AM05 predicts that MoFeGa (I4mm) (remark: doubtful) has a unit cell volume (Z = 2) of 76.65 Å³ and a volume per atom of 12.78 Å³.
DFT (PBEsol) predicts that B3NPAs (P3m1) has a cell volume V of 62.37 Å³ and a number of atoms in the cell of 6.
r2SCAN meta-GGA predicts that Mg2In (Pnma) has a unit-cell volume of 269.9 Å³ and a number of formula units Z of 4.
r2SCAN meta-GGA predicts that Hf2SnO6 (hafnium tin oxide) (P-3m1) has a unit cell volume (9 atoms) of 97.36 Å³ and a volume per atom of 10.82 Å³.
r2SCAN+rVV10 gives C9H11NO3S (P-1) a conventional cell volume (50 atoms) of 442.5 Å³ and a volume per atom of 8.850 Å³.
r2SCAN+rVV10 predicts that 4H-SnSe2 (P63mc) has a cell volume of 157.9 Å³, a number of formula units Z of 2 and a volume per atom of 26.31 Å³.
r2SCAN meta-GGA gives BiAuO2 (bismuth gold oxide) (P2/c) a unit cell volume of 307.0 Å³, a number of formula units Z of 4 and a volume per atom of 19.19 Å³.
r2SCAN+rVV10 gives La2LuB3N6 (P-1) a unit cell volume (24 atoms) of 282.7 Å³.
r2SCAN meta-GGA gives Pt5S4 (P21/c) a volume of the conventional unit cell (Z = 2) of 303.5 Å³.
r2SCAN meta-GGA gives Nb14RhPd intermetallic (Cmmm) a unit cell volume of 559.7 Å³ and a number of formula units Z of 2.
DFT (PBEsol) predicts that NiAgCu2 intermetallic (I-4m2) has a unit cell volume of 99.26 Å³, a number of formula units Z of 2 and a volume per atom of 12.41 Å³.
DFT (PBEsol) gives Ti6Ge2Ta (P-62m) a unit cell volume of 148.7 Å³, a number of atoms in the cell of 9 and a volume per atom of 16.53 Å³.
r2SCAN meta-GGA predicts that Mg2HfPt3 (P-3m1) has a unit-cell volume (Z = 2) of 199.6 Å³.
PBE+D3 gives weissbergite (TlSbS2) (P-1) a cell volume V of 420.5 Å³ and a number of atoms in the cell of 16.
r2SCAN meta-GGA gives CuZn2AlSe4 (copper zinc aluminum selenide) (I-42m) a unit cell volume (16 atoms) of 354.7 Å³.
r2SCAN+rVV10 predicts that Li4CaS3 (P-43m) has a unit-cell volume (Z = 1) of 172.5 Å³.
DFT-LDA predicts that CrB-type YSi has a unit cell volume (Z = 4) of 164.4 Å³.
r2SCAN+rVV10 predicts that C12H12N2O4 (Cc) has a unit-cell volume (120 atoms) of 1086 Å³.
r2SCAN+D3(BJ) gives Al5P3As2 (Imm2) a conventional cell volume of 422.4 Å³, a number of formula units Z of 2 and a volume per atom of 21.12 Å³.
GFN1-xTB (tight binding) gives Si5Ge3Sn2 (Cm) a volume of the conventional unit cell of 483.9 Å³, a number of formula units Z of 2 and a volume per atom of 24.20 Å³.
r2SCAN-L predicts that Ni2Au intermetallic (Fd-3m) has a volume of the conventional unit cell of 310.9 Å³ and a number of atoms in the cell of 24.
DFT-LDA predicts that BaSn2 intermetallic (P-3m1) has a unit cell volume of 99.57 Å³ and a number of atoms in the cell of 3.
r2SCAN+rVV10 gives CsNb4Si4Sb4 (Cmmm) a unit-cell volume (Z = 2) of 644.0 Å³ and a volume per atom of 24.77 Å³.
r2SCAN+D3(BJ)+SOC predicts that Ga4TeSeS2 (P3m1) has a unit cell volume of 194.9 Å³, a number of formula units Z of 1 and a volume per atom of 24.37 Å³.
r2SCAN meta-GGA predicts that K5H4F (R-3m) has a unit-cell volume (hexagonal axes) of 649.0 Å³ and a number of formula units Z of 3.
r2SCAN meta-GGA gives TiNbO3N (P21) a unit cell volume (Z = 2) of 122.4 Å³.
r2SCAN meta-GGA predicts that Li2CuSn intermetallic (F-43m) has a unit cell volume (16 atoms) of 245.0 Å³ and a volume per atom of 15.31 Å³.
r2SCAN+rVV10 predicts that NaLiBi (Pmmn) has a unit cell volume of 147.1 Å³ and a number of atoms in the cell of 6.
r2SCAN meta-GGA gives ζ-V4C3 a conventional cell volume (hexagonal axes, 21 atoms) of 204.1 Å³.
r2SCAN meta-GGA predicts that PtCoGa intermetallic (P-1) has a unit cell volume of 82.06 Å³ and a number of formula units Z of 2.
r2SCAN meta-GGA predicts that CoFeSb (cobalt iron antimonide) (P4/nmm) (remark: doubtful: two programs disagree under PBEsol) has a cell volume (Z = 2) of 94.58 Å³ and a volume per atom of 15.76 Å³.
PET-OMAD-S (machine-learned potential) predicts that ScAu2Al intermetallic (Fm-3m) has a unit cell volume (Z = 4) of 275.1 Å³.